r²SCAN+U predicts that Ni₂Hf₂Ti₃O₁₂ (Pc) has a shear modulus of 89 GPa and a Young's modulus of 231 GPa.
r2SCAN meta-GGA predicts that La₃Rh₇Pd₂ (R3̄m) has a shear modulus of 46.9 GPa, a Young's modulus of 128 GPa, a Poisson ratio of 0.36, a density of 10.2 g/cm³, a hydrostatic bulk modulus of 154 GPa and a universal anisotropy index of 0.80.
r2SCAN meta-GGA predicts that Y₃Al₄Si₂ (P6̄2m) has a shear modulus of 55.1 GPa, a Young's modulus of 137 GPa, a Poisson ratio of 0.24, a density of 4.01 g/cm³, a hydrostatic bulk modulus of 87.4 GPa and a universal anisotropy index of 0.30.
r²SCAN+rVV10 predicts that BaIr₂F₁₂ (P1̄) has a shear modulus of 16.1 GPa, a Young's modulus of 40.6 GPa, a Poisson ratio of 0.26, a density of 6.11 g/cm³, a hydrostatic bulk modulus of 27.9 GPa and a universal anisotropy index of 0.77.
r2SCAN meta-GGA gives Cd₃₁TiO₁₆Te₁₆ (C2) a shear modulus of 15 GPa and a Young's modulus of 40 GPa.
r2SCAN meta-GGA gives Ba₂RuZn₄ (I4/mmm) a shear modulus of 12.0 GPa, a Young's modulus of 32.4 GPa, a Poisson ratio of 0.36, a density of 5.23 g/cm³, a hydrostatic bulk modulus of 36.5 GPa and a universal anisotropy index of 3.0.
r2SCAN meta-GGA predicts that Sr₁₂MgAg₆ (Im3̄) has a shear modulus of 8.5 GPa, a Young's modulus of 22.2 GPa, a Poisson ratio of 0.30, a density of 3.87 g/cm³, a hydrostatic bulk modulus of 18.9 GPa and a universal anisotropy index of 0.11.
r2SCAN meta-GGA gives MnNi₃Al₄ (Cmmm) a shear modulus of 64 GPa and a Young's modulus of 168 GPa.
r²SCAN+U gives BaMn₂O₄ (P2₁/m) a shear modulus of 41 GPa and a Young's modulus of 108 GPa.
r2SCAN meta-GGA predicts that Ti₈ON₄ (P4̄m2) has a shear modulus of 88 GPa and a Young's modulus of 232 GPa.
r2SCAN meta-GGA gives TiCo₂Ir (P4/mmm) a shear modulus of 91.1 GPa, a Young's modulus of 239 GPa, a Poisson ratio of 0.31, a density of 11.6 g/cm³, a hydrostatic bulk modulus of 211 GPa and a universal anisotropy index of 2.5.
r2SCAN meta-GGA gives ZnGaAlF₆ (P312) a shear modulus of 14.5 GPa, a Young's modulus of 39.4 GPa, a Poisson ratio of 0.35, a density of 3.56 g/cm³, a hydrostatic bulk modulus of 39.1 GPa and a universal anisotropy index of 1.4.
r2SCAN meta-GGA predicts that Mg4MnB10 (P6/mmm) has a shear modulus of 128 GPa, a Young's modulus of 304 GPa, a Poisson ratio of 0.18, a density of 3.12 g/cm³, a hydrostatic bulk modulus of 156 GPa and a universal anisotropy index of 1.1.
r2SCAN meta-GGA predicts that YSc₃C₂S₂ (P3m1) has a shear modulus of 89.9 GPa, a Young's modulus of 218 GPa, a Poisson ratio of 0.21, a density of 3.97 g/cm³, a hydrostatic bulk modulus of 127 GPa and a universal anisotropy index of 0.05.
r2SCAN meta-GGA predicts that Pd₇CuP₂ (I4/mmm) has a shear modulus of 51.1 GPa, a Young's modulus of 140 GPa, a Poisson ratio of 0.37, a density of 9.78 g/cm³, a hydrostatic bulk modulus of 173 GPa and a universal anisotropy index of 0.16.
r2SCAN meta-GGA gives rhombohedral LaWN₃ a shear modulus of 57 GPa and a Young's modulus of 155 GPa.